Simulation summary

Formula, Space group, Method, Remark, Result
LuAlTa2O8, Cmmm, r2SCAN meta-GGA, -, volume of the unit cell 277.4 Å³; number of formula units Z 2
Y2CuGa8, P4/mmm, r2SCAN meta-GGA, -, volume of the unit cell 201.7 Å³; number of atoms in the cell 11
LiCuSb, P63mc, DFT (PBEsol), -, volume of the unit cell (6 atoms) 104.9 Å³
PbSO3, P21/m, DFT (PBEsol), -, volume of the unit cell (Z = 2) 144.8 Å³
iron trigallide (FeGa3), P4_2/mnm, HSE06 hybrid DFT, -, volume of the unit cell 247.5 Å³; number of formula units Z 4
GeNiZn, F-43m, r2SCAN meta-GGA, -, volume of the unit cell 174.8 Å³; number of atoms in the cell 12; volume per atom 14.57 Å³
B4FeZr, Pbam, r2SCAN meta-GGA, -, volume of the unit cell (24 atoms) 211.4 Å³
CaIn2Bi, P4/mmm, r2SCAN+rVV10, -, volume of the unit cell 109.8 Å³; number of atoms in the cell 4; volume per atom 27.44 Å³
RuSi2W, P-6m2, BEEF-vdW, -, volume of the unit cell (Z = 1) 58.48 Å³
BiGaSn2, R3m, r2SCAN+rVV10, -, "volume of the unit cell (hexagonal axes, 12 atoms) 329.4 Å³"
CFO3RbSr, P-6m2, DFT (PBEsol), -, volume of the unit cell 114.5 Å³; number of formula units Z 1
NpRh2Ge2, I4/mmm, MACE-MPA-0 (machine-learned potential), -, volume of the unit cell (10 atoms) 178.5 Å³; volume per atom 17.85 Å³
Al2In3N6Sc, C2, PET-MAD-S 1.6 (machine-learned potential), -, volume of the unit cell 262.7 Å³; number of formula units Z 2
Ag4InSc5, P4/mmm, SevenNet-l3i5 (machine-learned potential), -, volume of the unit cell (Z = 1) 209.5 Å³
H2ILa, R-3m, vdW-DF2, -, volume of the unit cell (hexagonal axes) 542.3 Å³; number of formula units Z 6
KCN, Pmmn, DFT-LDA, -, volume of the unit cell (Z = 2) 121.7 Å³; volume per atom 20.28 Å³
BaCaSn2, Cmcm, r2SCAN meta-GGA, -, volume of the unit cell 548.3 Å³; number of formula units Z 4; volume per atom 34.27 Å³
Ag2HgS4Sn, I-42m, DFT (PBEsol), -, volume of the unit cell (Z = 2) 382.7 Å³; volume per atom 23.92 Å³
IrSb3, Im-3, HSE06+D3, -, volume of the unit cell (32 atoms) 767.0 Å³; volume per atom 23.97 Å³
lithium tetrathiophosphate (Li3PS4), I-42m, r2SCANh, -, volume of the unit cell 312.3 Å³; number of atoms in the cell 16; volume per atom 19.52 Å³
Hf2RhTi3, R-3m, r2SCAN meta-GGA, -, volume of the unit cell (hexagonal axes) 323.1 Å³; number of formula units Z 3; volume per atom 17.95 Å³
GaMn2Zn5, Pbam, r2SCAN meta-GGA, -, volume of the unit cell (Z = 2) 223.8 Å³
lithium iron(II) phosphate (LiFePO4), Pnma, MACE-MPA-0 (machine-learned potential), not the ground state, volume of the unit cell 305.3 Å³; number of atoms in the cell 28
MoNTi, C2/c, DFT (PBEsol), -, volume of the unit cell (Z = 4) 141.4 Å³